1. intermetallic Y3Pd2Cu (space group P21/m): r2SCAN hyperbolic bandwidth 0.00 eV, average imaginary part of the interband relative permittivity (800–2500 nm) 38
2. C16H28CuN2O2 (space group C2/c): vdW-DF maximum spin magnetic moment on a single atom 0.509 μ_B